Q: What does r²SCAN give for Cs3InSn4 in Cmc21?
A: The unit cell volume (32 atoms) is 1556 Å³.

Task: estimate the r²SCAN result for LuOsPd in P3m1.
Answer: unit cell volume (Z = 4) 211.4 Å³ and volume per atom 17.62 Å³

Task: estimate the WC result for Ta3Mo5 in Fmmm.
Answer: unit cell volume 517.1 Å³ and number of atoms in the cell 32

Q: What does Stillinger-Weber (force field) give for zinc-blende ZnS?
A: The unit cell volume (8 atoms) is 158.0 Å³ and the volume per atom is 19.75 Å³.

Q: What does PBE+D3(BJ) give for GaBNP in P-6m2?
A: The unit cell volume (4 atoms) is 59.51 Å³ and the volume per atom is 14.88 Å³.

Q: What does r²SCAN give for LaFeGe3 in I4mm?
A: The unit cell volume is 192.3 Å³, the number of atoms in the cell is 10 and the volume per atom is 19.23 Å³.

Q: What does r2SCAN+rVV10 give for Cs3Dy3ZrS8 in R-3m?
A: The unit cell volume (hexagonal axes) is 1323 Å³ and the number of atoms in the cell is 45.

Q: What does MACE-MPA-0 (machine-learned potential) give for GeSi2C2Sn in Imm2 (remark: doubtful: it relaxed to a cell whose proportions differ from the given one's by over 8%)?
A: The unit cell volume is 183.6 Å³ and the number of formula units Z is 2.